NbC/AlN/GaN stack at −2% strain with a 10-ML-thick barrier and In in monolayer 4 of the channel by PBE (remark: planes in order from the GaN) -> sheet density 16.7 10¹²/cm², mean barrier height 2.10 eV, least buckling of a nitride plane 0.61 Å, depth of the electron gas 8.18 Å, subband splitting 1.15 eV